Computed values

crystal; symmetry; measured; functional; CV,m at 50 K [J/(mol K)]; CV,m at 100 K [J/(mol K)]; CV,m at 200 K [J/(mol K)]; CV,m at 298 K [J/(mol K)]; CV,m at 600 K [J/(mol K)]; CV,m at 1000 K [J/(mol K)]
MnPdTeO6; P-31c; -; r²SCAN+U; 19.8; 59.4; 125.1; 164.7; 206.1; 217.8
beta-Cu2O7V2; -; -; DFT (r2SCAN); 40; 94; 164; 202; 250; 264
C6H10CdCl4N2; P21/c, no. 14; -; r²SCAN+rVV10; 76; 140; 212; 258; 370; 453
O7S2Sr; P-1, no. 2; -; DFT (r2SCAN); 50; 85; 130; 162; 211; 233
ScZn12; I4/mmm, no. 139; -; DFT (r2SCAN); 117; 230; 295; 311; 321; 322
Ba2GdInSe5; Cmc21, no. 36; -; r²SCAN+rVV10; 105.3; 175.5; 209.7; 217.8; 223.2; 224.1
SrRuF6; C2; -; DFT (r2SCAN); 43.2; 92.8; 144.0; 168.0; 190.4; 196.0
PtSiSb; Pbca; -; DFT (r2SCAN); 18.9; 42.3; 61.8; 68.1; 73.2; 74.1
C7H5Br2O2Re; P21/m, no. 11; -; r²SCAN+rVV10; 71; 114; 167; 211; 301; 354
Al4BaSe7; Pc, no. 7; -; r²SCAN+rVV10; 104; 176; 246; 271; 292; 296
B2HO9P2Rb; P21/c, no. 14; -; DFT (r2SCAN); 40; 80; 148; 202; 297; 340
monoclinic F6KRb2Sc; -; -; DFT (r2SCAN); 83; 146; 203; 224; 242; 247
CsK(ClO4)2; R-3m; -; DFT (r2SCAN); 92; 132; 172; 204; 260; 283
ferroelectric H2O4PRb; Fdd2, no. 43; -; DFT (r2SCAN); 33.6; 58.4; 88.0; 109.6; 152.0; 175.2
CoNiO6Te2; C2, no. 5; -; r²SCAN+U; 43; 95; 160; 195; 232; 243
F4K2Pd; C2/m, no. 12; -; DFT (r2SCAN); 45.5; 95.2; 137.9; 154.7; 168.7; 172.2
Fe3O6Ti; P1, no. 1; -; r²SCAN+U; 18; 67; 150; 192; 232; 243
PtSeS; C2/m; -; r²SCAN+rVV10; 15.6; 38.7; 60.9; 68.1; 72.9; 74.1
Gd3MnGaS7; P63; -; DFT (r2SCAN); 77; 169; 251; 275; 293; 296
RbLaMo2O8; P4/nnc; -; DFT (r2SCAN); 62; 128; 196; 230; 275; 289
O2Pb2SeSr; P21/m, no. 11; -; DFT (r2SCAN); 60.6; 93.6; 123.6; 135.6; 145.8; 148.2
Al2CaS4; Pnma, no. 62; -; DFT (r2SCAN); 25.2; 74.9; 130.9; 151.9; 168.0; 172.2
AgAuBaS2; Cmme, no. 67; -; DFT (r2SCAN); 65.0; 94.5; 114.0; 119.5; 123.5; 124.0
CaBe2Ge2-type As2CeNi2; -; -; DFT (r2SCAN); 39.0; 83.0; 111.5; 118.5; 123.0; 124.0
B3CsO9Zn4; P2/c, no. 13; -; DFT (r2SCAN); 71; 146; 233; 286; 367; 400
CuS2Sc; P3m1, no. 156; -; DFT (r2SCAN); 21.2; 51.6; 81.2; 90.4; 97.2; 98.8
CdI2-type NiO2; -; -; r²SCAN+U+rVV10; 3.3; 10.8; 31.8; 48.0; 66.3; 71.7
GdS3Sc; Pnma, no. 62; -; DFT (r2SCAN); 28.5; 67.0; 103.0; 114.0; 122.0; 123.5
Bi2O5Sr2; P21/c, no. 14; Bi2O5Sr2 (phase not stated): heat capacity = 201.9 J/(mol K) (298.15 K); DFT (r2SCAN); 57.6; 113.4; 170.1; 194.4; 216.0; 221.4
AuCuIn2Te4; I-4, no. 82; -; r²SCAN+rVV10; 100.8; 159.2; 188.0; 193.6; 198.4; 199.2
MgAg2In; Fm-3m; -; DFT (r2SCAN); 48.4; 77.6; 92.8; 96.4; 98.8; 99.6
LaRhTe; F-43m, no. 216; -; r²SCAN+rVV10; 37.8; 61.2; 70.8; 72.9; 74.4; 74.7